r2SCAN meta-GGA predicts that Cs2 Np1 O6 Tl3 (C2/m) has an average atomic basin volume of cesium from Bader analysis of 33.9 Å3, an average atomic basin volume of thallium from Bader analysis of 31.9 Å3, an average atomic basin volume of neptunium from Bader analysis of 13.4 Å3 and an average atomic basin volume of oxygen from Bader analysis of 15.3 Å3.

v2-sregTM predicts that a 2D sheet of C1 Nb1 Se2 Ta1 (bilayer, parallel stacking, Se over Nb) has a calculated energy gap of 0.00 eV.

r2SCAN+rVV10 predicts that Au3 Te4 V1 (P$\bar{4}$3m) has an EFG tensor eigenvalue V$_{zz}$ for V of 0.00 ×10²¹ V/m², an EFG tensor eigenvalue V$_{zz}$ for Te of -11.0 ×10²¹ V/m² and a η of the EFG at Te of 0.00.

SG4 gives the (100) surface plane of Ge1 La1 P1 Ru2 (I4mm) (film 4.1 angstroms in thickness) a calculated energy gap of 0.00 eV.

DFT (PBEsol) gives C54 RuAl$_2$ (at 3 GPa) a volume of 13.5 Å3/atom.

r2SCAN meta-GGA gives Ag7 Ga1 Sr2 (P$\bar{4}$m2) (remark: metallic, and in good metals electrons carry most of the heat) a speed of longitudinal sound waves of 3.09 km s⁻¹, a mean sound speed of 1.24 km s⁻¹ and a glass limit of κ$_{lat}$ of 0.36 W/(m·K).

r2SCAN with HSE06 band edges gives a S-for-P substitution ($\mathrm{S_{P}}$) in Hg1 P14 Pb1 (Pnma) (Wyckoff 8d, x = 0.14, y = 0.05, z = 0.14) (remark: further charges may be stable) a zero-phonon transition energy for hole capture by the q = -1 defect of 1.44 eV, a reorganisation energy λ for hole capture by a centre of charge -1 of 0.45 eV, an average phonon energy ⟨ħω⟩ for hole trapping at a defect of charge -1 of 15 meV, a lower bound on the HR factor for hole capture at charge -1 of 30.8, a classical hole capture barrier from the configuration coordinate diagram (initial charge -1) of 0.54 eV and a PL peak position for radiative hole capture by the -1 charge state of 0.99 eV.

r2SCAN + SOC gives MnFe2SnC (C2/m) an orbital magnetic moment of iron with spins along the b axis of 0.063 μB.